According to r2SCAN meta-GGA, orthorhombic Zr$_2$Rh$_5$Si$_3$ (space group Cmc2$_1$, orthorhombic) has a nearest neighbours (Rh–Si) of 2.32 Å, a nearest neighbours (Zr–Si) of 2.67 Å and a nearest neighbours (Zr–Rh) of 2.77 Å. At the MACE-MPA-0+D3(BJ) (machine-learned potential) level, orthorhombic CFC-13 (CClF$_3$) (space group Cmc2$_1$, orthorhombic) (P = 4 GPa) shows a lowest optical phonon at the zone centre (negative if imaginary) of 73.26 cm⁻¹. At the r2SCAN meta-GGA level, rhombohedral Ba$_4$CaTiNb$_2$O$_{12}$ (space group R3m, rhombohedral) shows a formation energy of -3.29 eV/atom. At the r2SCAN meta-GGA level, Ag and Au on each other's sites in Ca6AgAu2 (space group Immm) (charge: 0) shows an energy to exchange two nearby atoms of 0.26 eV.